At the r²SCAN level, tetragonal La₂Ir₄GeAs₃ [P4̄m2] shows a mean Bader basin volume (La) of 20.1 Å³, a mean Bader basin volume (Ir) of 20.7 Å³, a mean Bader basin volume (Ge) of 14.1 Å³ and a mean Bader basin volume (As) of 16.3 Å³.

At the r²SCAN level, tetragonal SrRhPdGa₂ [I4̄m2] shows a mean Bader basin volume (Sr) of 18.5 Å³, a mean Bader basin volume (Rh) of 21.7 Å³, a mean Bader basin volume (Pd) of 21.2 Å³ and a mean Bader basin volume (Ga) of 18.2 Å³.

At the r²SCAN level, orthorhombic LaCoAl [Pbcm] shows a mean Bader basin volume (La) of 23.6 Å³, a mean Bader basin volume (Co) of 22.6 Å³ and a mean Bader basin volume (Al) of 13.8 Å³.

According to r²SCAN, monoclinic WNiRh₆ [C2/m] has a mean Bader basin volume (W) of 12.7 Å³, a mean Bader basin volume (Ni) of 10.8 Å³ and a mean Bader basin volume (Rh) of 14.2 Å³.

According to r²SCAN, orthorhombic Sr₆Ag₃Fe₅O₁₀Se₄ [C222] has a mean Bader basin volume (Ag) of 18.6 Å³, a mean Bader basin volume (Sr) of 16.7 Å³, a mean Bader basin volume (Fe) of 9.5 Å³, a mean Bader basin volume (O) of 13.3 Å³ and a mean Bader basin volume (Se) of 27.9 Å³.

According to r²SCAN, orthorhombic BaCa₅Mg₆ [Cmmm] has a mean Bader basin volume (Ba) of 34.0 Å³, a mean Bader basin volume (Ca) of 18.9 Å³ and a mean Bader basin volume (Mg) of 44.6 Å³.

At the r²SCAN+rVV10 level, triclinic C₇H₇Cl₂CuNO [P1̄] shows a mean Bader basin volume (N) of 12.6 Å³, a mean Bader basin volume (H) of 5.6 Å³, a mean Bader basin volume (Cu) of 11.9 Å³, a mean Bader basin volume (C) of 9.6 Å³, a mean Bader basin volume (O) of 15.2 Å³ and a mean Bader basin volume (Cl) of 30.0 Å³.

At the r²SCAN+rVV10 level, monoclinic C₁₄H₁₄Br₄Hg₂S₂ [C2/c] shows a mean Bader basin volume (Hg) of 23.6 Å³, a mean Bader basin volume (C) of 10.9 Å³, a mean Bader basin volume (H) of 6.2 Å³, a mean Bader basin volume (S) of 22.7 Å³ and a mean Bader basin volume (Br) of 36.1 Å³.

According to r²SCAN, tetragonal LuCuAs₂ [P4/nmm] has a mean Bader basin volume (Lu) of 14.2 Å³, a mean Bader basin volume (Cu) of 12.7 Å³ and a mean Bader basin volume (As) of 22.3 Å³.

At the r²SCAN level, orthorhombic BaLaMg₄Pt₂ [Amm2] shows a mean Bader basin volume (Ba) of 28.5 Å³, a mean Bader basin volume (La) of 27.8 Å³, a mean Bader basin volume (Mg) of 13.0 Å³ and a mean Bader basin volume (Pt) of 45.0 Å³.

According to r²SCAN, monoclinic Ca₃Si₂P₄ [P2₁/c] has a mean Bader basin volume (Ca) of 14.0 Å³, a mean Bader basin volume (Si) of 11.1 Å³ and a mean Bader basin volume (P) of 33.1 Å³.

At the r²SCAN level, tetragonal La₈Pt₅Au [I4̄] shows a mean Bader basin volume (La) of 23.4 Å³, a mean Bader basin volume (Pt) of 33.3 Å³ and a mean Bader basin volume (Au) of 34.1 Å³.